Calculated properties

Crystal  Space group  Theory  Wavelength at the reflectance minimum [nm]  Reflectivity at the bottom of the spectral dip [%]
CdMg₃Sr₂  No. 166  DFT-r2SCAN  390  46
InCuAg₂  No. 119  DFT-r2SCAN  450  59